Calculated properties

Lu(SeO3)F (space group #11) by DFT-r2SCAN → total spin moment 0.00 μB per formula unit